Q: What does HSE06 + spin-orbit coupling give for delafossite CuInO2 [R-3m]?
A: The undoped Seebeck coefficient with scattering by density of states (900 K) is -911 μV/K.

Q: What does DFT (r2SCAN) give for Y3Ni2CuAl3 [P-62m]?
A: The nearest neighbours (Cu–Al) is 2.57 Å, the nearest neighbours (Ni–Al) is 2.71 Å and the nearest neighbours (Y–Ni) is 2.87 Å.

Task: estimate the r²SCAN+rVV10 result for monoclinic Ga₂O₃(100) on a Si(100) substrate.
Answer: shortest distance across 1.64 Å

Task: estimate the r²SCAN+rVV10 result for Ag2InAlSe4 [I-4].
Answer: electron mass (in the ab plane) 0.14 m_e and electron mass (along c) 0.13 m_e